| Formula | Space group | Case | Functional | Calculated band-gap energy [eV] |
|---|---|---|---|---|
| ordered Ba1.5Sr0.5SnS4 | C2 | - | HSE06 | 3.60 |
| RbLiSnCl6 | P312 | at 4 GPa | HSE06 | 4.35 |